With DFT-r2SCAN, we obtain for triclinic ZrCu2GeO6 [P-1] a cell volume V of 840.8 Å³, a number of atoms in the cell of 80 and a volume per atom of 10.51 Å³.
Calculations on trigonal Ga2TeSe [P3m1] with PBE+D3(BJ) yield a volume of the conventional unit cell of 216.9 Å³ and a number of formula units Z of 2.